Simulation summary

Sr2YCoO5 (P21/c) by r2SCAN+U => V/N 14.8 Å³/atom